Cd6S3SeTe2 (P3m1) was studied in PET-OMat-S (machine-learned potential), where its unit cell volume equals 359.9 Å³ and its number of atoms in the cell equals 12.

orthorhombic NdAg6Zn6 (Immm, #71) was studied in r²SCAN, where its volume of the conventional unit cell (26 atoms) equals 439.1 Å³.

tetragonal VMo4GeB2 (I4/mcm, #140) was studied in r²SCAN, where its unit cell volume (Z = 4) equals 399.7 Å³.

Within BLYP, tetragonal Lu2CuGa8 (P4/mmm, #123) is found to have a unit cell volume (Z = 1) of 217.9 Å³.

monoclinic Sc3SiSe2 (C2/c, #15) was studied in GGA-PBEsol, where its cell volume V equals 473.3 Å³ and its number of formula units Z equals 4.

Within SevenNet-0 (machine-learned potential), cubic Rb2LiCdF6 (Fm-3m, #225) is found to have a cell volume V (Z = 4) of 641.9 Å³.

Within GAM, orthorhombic CaNiPt2Al2 (Cmmm, #65) is found to have a unit cell volume of 204.5 Å³ and a number of formula units Z of 2.

tetragonal Zr4NiCu3 (P4/mmm, #123) was studied in HSE, where its cell volume equals 136.9 Å³ and its number of formula units Z equals 1.

orthorhombic MnPt3O6 (Cmmm, #65) was studied in r²SCAN (remark: not the ground state), where its volume of the conventional unit cell equals 228.2 Å³ and its number of formula units Z equals 2.

cubic Cu3N (Pm-3m, #221) was studied in LAK, where its volume of the unit cell equals 57.44 Å³ and its number of formula units Z equals 1.

MgPb3SnSe5 (R3m) was studied in r²SCAN, where its unit cell volume (hexagonal axes, 30 atoms) equals 817.3 Å³.

BaScAgS2Se (Cmcm) was studied in r2SCAN+D3(BJ)-ATM+SOC, where its unit cell volume (24 atoms) equals 567.1 Å³.

KCuAs (P63/mmc) was studied in GGA-PBEsol, where its cell volume equals 146.2 Å³ and its number of formula units Z equals 2.

trigonal V3S5Se (P3m1, #156) was studied in optPBE-vdW, where its cell volume V (Z = 1) equals 167.1 Å³.

orthorhombic W2TaMo (Ama2, #40) was studied in EAM (force field), where its unit-cell volume equals 267.0 Å³ and its number of formula units Z equals 4.

monoclinic ordered Sn0.5Ge0.25Si0.25 (Pm, #6) was studied in GGA-PBEsol, where its cell volume V (16 atoms) equals 449.6 Å³.